r2SCAN+SOC predicts that holes in rock-salt GeSe (remark: The undoped crystal's own electrons and holes change the coefficient by 10 μV/K or more up to 10¹⁸ per cm³ at 300 K, up to 10¹⁹ at 600 K and up to 10¹⁹ at 900 K, and the second set's often at heavier doping and lower temperature too. Those values hang on the gap, and on giving electrons and holes the same relaxation time. r2SCAN usually makes a gap too narrow. HSE06 gives these bands a gap of 0.14 eV) has a maximum S²σ/τ at 300 K of 19 ×10¹⁰ W/(m K² s), a maximum S²σ/τ at 600 K of 84 ×10¹⁰ W/(m K² s) and a maximum S²σ/τ at 900 K of 150 ×10¹⁰ W/(m K² s). r2SCAN+rVV10 with HSE06 band edges gives the Vac_S defect in orthorhombic ordered BaSe0.8S0.2 (Immm) (remark: further charges may be stable) a no. of unpaired electrons for defect charge +2 of 0.00, a no. of unpaired electrons for defect charge +1 of 1 and a no. of unpaired electrons for defect charge 0 of 0.00.